## Sr6BiAlB6O18 (R-3, no. 148), neutral point defect Va_Sr, Sr-rich
r2SCAN meta-GGA results
change of net moment: 0.0 μB

## ScGeTaO6 (P42nm, no. 102), neutral point defect Va_Ge, Ge-rich
r2SCAN meta-GGA results
change of net moment: 0.0 μB

## PdMnZr2 (P4/mmm, no. 123), neutral point defect Va_Mn, Mn-rich
r2SCAN meta-GGA results
change of net moment: -0.9 μB

## WNbBa2O6 (Fm-3m, no. 225), neutral point defect Va_Ba, Ba-rich
r2SCAN+U results
change of net moment: 0.0 μB

## BiMnVO5 (P-1), neutral Bi vacancy, Bi-rich
r2SCAN+U results
change of net moment: 1 μB

## MgGeTeO6 (P-31c, no. 163), neutral point defect Va_Ge, Ge-rich
r2SCAN meta-GGA results
change of net moment: 0.0 μB